Simulation summary

monoclinic CuMnInSe₃ (Cm) by r²SCAN+rVV10 shifted to the HSE06 gap → static index of refraction (electronic only) 2.76, ε_inf 7.60, n(589 nm) 3.14, birefringence in the long-wavelength limit 0.084, Δn at 589 nm 0.082, photon energy at which the direct absorption coefficient reaches 1 μm⁻¹ 1.45 eV
trigonal In₂GaAlSb₄ (P3m1) by DFT (PBEsol) → bulk modulus K 47 GPa
hexagonal CsMo₃S₃ (P6₃/m), hole carriers by r²SCAN+SOC (remark: The undoped crystal's own electrons and holes change the coefficient by 10 μV/K or more up to 10²⁰ per cm³ at 300 K, up to 10²⁰ at 600 K and up to 10²⁰ at 900 K, and the second set's often at heavier doping and lower temperature too. Those values, of which some even have their sign reversed, hang on the gap, and on giving electrons and holes the same relaxation time. r2SCAN usually makes a gap too narrow. HSE06 gives these bands a gap of 0.02 eV) → peak relaxation-time-normalized power factor at 600 K 1.2 ×10¹⁰ W/(m K² s), peak relaxation-time-normalized power factor at 900 K 0.26 ×10¹⁰ W/(m K² s)
tetragonal Zr₂RuPdBi₂ (I-42d) by DFT (r2SCAN) → Ru quadrupolar coupling constant CQ (absolute value) 6.21 MHz, position of the highest-frequency peak in the ruthenium NQR spectrum 1.86 MHz, Vzz at the Bi nucleus -10.8 ×10²¹ V/m², electric field gradient asymmetry η at the bismuth nucleus 0.80, Bi quadrupolar coupling constant CQ (absolute value) 111 MHz, position of the highest-frequency peak in the bismuth NQR spectrum 17.5 MHz
trigonal IrC₆N₆H₃ (P-31m) by DFT (PBEsol) → elastic constant C13 78.02 GPa, elastic constant C33 132.1 GPa, elastic constant C44 78.31 GPa, νH 0.301, speed of sound (longitudinal, polycrystalline) 5.696 km/s, speed of sound (shear waves, polycrystal) 3.038 km/s
tetragonal SrPtGaGe₂ (I-4m2) by DFT (r2SCAN) → ε′(633 nm) -1.1, ε″(633 nm) 22
monoclinic SnSiGe₃O₉ (C2) by DFT (r2SCAN) → harmonic average of the effective mass of holes over crystal directions 2.670 m_e, ω_max(Γ) of the simulation cell 960.4 cm-1
Ba2InSb2 (Cmc21) by r²SCAN+rVV10 → V/N 39.7 Å^3/atom